Calculated properties

| Crystal | Space group | experiment | Method | Remark | Heat of formation [eV per atom] |
|---|---|---|---|---|---|
| AgAsS2 | R-3 | - | r²SCAN | - | -0.18 |
| V4SiTe8 | F-43m | - | r2SCAN+rVV10 | - | -0.44 |
| V₄GePN₂ | P6̄m2 | - | r²SCAN | - | -0.91 |
| Hf₄MoN₄ | I4/m | - | r²SCAN | - | -1.57 |
| Ru₅NiSi₆ | C2/m | - | r²SCAN | doubtful: it includes the strain energy of another functional's geometry | -0.52 |
| Mg3Cd | P63/mmc | formation enthalpy -22.6 kJ/mol for Mg3Cd (DO19) | HSE | - | -0.07 |
| AgNa₂LaI₆ | R3 | - | AM05 | doubtful: it includes the strain energy of another functional's geometry | -1.18 |
| C₁₂H₁₈Cd₂Cl₄N₆S₂ | P1̄ | - | LDA | - | -0.39 |